First-principles data

formula  space group  functional  electron–phonon coupling constant times mean square phonon energy (r2SCAN, including any spin–orbit correction) [meV²]  electron-phonon-coupling-weighted log-average phonon energy [meV]
Y2NiP2  P63/mmc  r²SCAN  135  19.9